Computed values

We ran r2SCAN meta-GGA on TiMnCoSi (space group F-43m) and found that its theoretical band gap is 0.61 eV. When MnScTiS₄ (space group Imma) is calculated with r2SCAN meta-GGA, the mean discharge potential against lithium with a lower cut-off of 0.05 V is 0.81 V, the Li storage capacity down to 0.05 V is 777 mAh/g and the volume change on Li uptake down to 0.05 V is 66 %. When Ba₂InZrS₅ (space group Cmc2₁) is calculated with r²SCAN+rVV10, the single-crystal elastic constant C44 is 25.0 GPa, the single-crystal elastic constant C55 is 37.2 GPa and the single-crystal elastic constant C66 is 31.3 GPa. When BaSr3Zr4O12 (space group Pm) is calculated with r2SCAN meta-GGA, the mean Bader basin volume V_Bader of Ba is 21.8 Å3, the mean Bader basin volume V_Bader of Sr is 16.7 Å3, the mean Bader basin volume V_Bader of Zr is 9.9 Å3 and the mean Bader basin volume V_Bader of O is 14.3 Å3. We ran r2SCAN meta-GGA on PuAl₄ (space group Imma) and found that its average partial charge on plutonium by Bader partitioning is 0.72 e and its average partial charge on aluminum by Bader partitioning is -0.18 e. We ran r2SCAN meta-GGA on CoCr₂Se₄ (space group C2/m) (600 K) and found that its lattice thermal conductivity (kL) is 1.7 W m⁻¹ K⁻¹, its isotopically pure lattice thermal conductivity is 1.7 W m⁻¹ K⁻¹, its κL at 100 nm grain size is 1.5 W m⁻¹ K⁻¹, its phonon thermal diffusivity is 0.79 mm²/s, its constant-volume heat capacity is 2.15 MJ/(m³ K) and its heat-capacity-weighted relative anharmonic linewidth (% of phonon frequency) is 4.5. When CH₂N₆O₂ (space group P1̄) is calculated with r²SCAN+rVV10, the E_form is 0.07 eV/atom. We ran r2SCAN meta-GGA on VO₂(M1) (space group P2₁/c) and found that its width of the transparency window above the lowest plasmon is 0.00 eV, its bandwidth of hyperbolic dispersion is 0.02 eV, its metric chroma (C*) is 19, its L* is 45, its a* (+ red, − green) is -8 and its color coordinate b* is -17.